Computed values

According to DFT (r2SCAN), C14 TmMg2 has a ρλ figure of merit along the worst transport axis of 16.9 ×10⁻¹⁶ Ω m². According to r2SCAN+rVV10 shifted to the HSE06 gap, C14H10ClP in P21 has a principal refractive index at 589 nm (axis inclined 44° to c) of 1.86, a b-axis refractive index at 589 nm of 1.91 and a refractive index at 589 nm for light polarized at 25° to a of 2.04. According to r2SCAN-L, Ta5Cr4 in I4/mmm, no. 139 (-1% equibiaxial strain in (110)) has an electronic DOS in a window of about ±0.2 eV centered on the Fermi energy of 0.849 states/eV per atom. According to r2SCAN+U, CaNiH3BP2O10 in C2/c, no. 15 has a P 3p orbital occupancy per atom of 1.1, a normalized first moment of the occupied P 3p projected density of states about the VBM of -5.59 eV, an O 2p orbital occupancy per atom of 5.1 and a normalized first moment of the occupied O 2p projected density of states about the VBM of -3.41 eV. According to r2SCAN+rVV10, AsClF2 in Ama2, no. 40 has a distance to the convex hull of 33 meV/atom, an atomization energy per atom of 3.34 eV per atom and a crystal density of 3.13 g/cm3. According to r2SCAN+U, Sr2CuNpO6 in C2/m has a computed smallest direct band-gap energy Eg,dir of 1.69 eV and a computed Eg (with SOC) of 1.45 eV. According to hybrid DFT (HSE06), K2OsCOBr5 in Pnma, no. 62 has a computed smallest direct band-gap energy Eg,dir of 1.98 eV. At the DFT (r2SCAN) level, the (110) surface of P2O5 in Fdd2, no. 43 (top layer O, then O and P) shows a specific surface energy of 0.92 J m⁻². According to DFT (r2SCAN), Pd5CdAl4 in P4/mmm, no. 123 has a Vzz(Cd) of -3.87 ×10²¹ V/m² and a Cd-site field-gradient asymmetry parameter of 0.00. At the DFT (r2SCAN) level, Sc12Co6Zn in Im-3, no. 204 shows a number of interstitial electrons per formula unit of 1.18. According to DFT (r2SCAN), SnGe3Pb8 in P3m1, no. 156 has a lowest optical-branch frequency at the BZ center (negative for an imaginary mode) of 14.77 cm^-1. At the DFT (r2SCAN) level, a-CoTaMoC (atomic ratio Co:Ta:Mo:C = 78:11:5:6) (remark: a learned potential made the glass) shows a volumetric mass density of 10.2 g/cm3. According to DFT (r2SCAN), half-Heusler YNiBi in F-43m, no. 216 (remark: signs depend on the cell's orientation) has a Pockels coefficient r41 of 7.36 pm/V. At the DFT (r2SCAN) level, Pu2SeF4 in R-3m, no. 166 shows a distance to the convex hull of 5 meV/atom, an atomization energy per atom of 5.44 eV per atom, a crystal density of 9.59 g/cm3 and a formation energy per atom including spin-orbit coupling of -3.615 eV per atom. At the r2SCAN+rVV10 level, La3ZnO in Cmcm, no. 63 shows a density of states at the Fermi level of 0.66 per eV per atom. At the r2SCAN with HSE06 band edges level, interstitial Li in bixbyite In2O3 in Ia-3 (in the growth that favours it most) shows a defect formation energy E^f for a mid-gap Fermi level of -0.76 eV. At the DD-r2SCANH level, CsCaSbCl6 in P312, no. 149 (+1% equibiaxial strain in (0001)) shows a computed VBM–CBM gap of 5.97 eV. At the DFT (r2SCAN) level, amorphous HfO2 covered by Ir3Hf (remark: a learned potential made the glass) shows a work function of the separated electrode of 4.110 eV and an unrelaxed W_sep of 2.870 J m⁻². At the r2SCAN+U level, NiPdO3 in Imm2, no. 44 shows a density of states at the Fermi level of 0.049 per eV per atom. According to r2SCAN+U, Fe3GaO6 in C2/m has an E_form of -1.76 eV per atom. According to r2SCAN + spin-orbit coupling, Ni2Pd4Cu3 in C2/m, no. 12 has a μ_orb of Ni (spins ∥ b) of 0.075 μB. According to HSE06+D3, Tl3PS4 in Pnma, no. 62 has a computed VBM–CBM gap of 2.54 eV. Measurements on it find a band gap of 2.2 eV (from P K emission and absorption edges, error 0.3 eV, X-ray emission and absorption). According to DFT-PBEsol, PdAl in P2_13, no. 198 (shear strain of +0.75% between the [110] and [001] directions) has a lowest optical-branch frequency at the BZ center (negative for an imaginary mode) of 130.9 cm^-1. At the r2SCAN+rVV10 level, PtBi5 in Cm, no. 8 shows a Pt 5d partial density of states at the Fermi level per eV per Pt atom of 0.16, a Bi 6s partial density of states at the Fermi level per eV per Bi atom of 0.021 and a Bi 6p partial density of states at the Fermi level per eV per Bi atom of 0.35.